r2SCAN with HSE06 band edges run on SrMgSbF (P4/nmm), La on Sr's site, in the growth that favours it most (remark: further charges may be stable) finished: ΔE_f(q = +1) with the Fermi energy at the VBM = -0.68 eV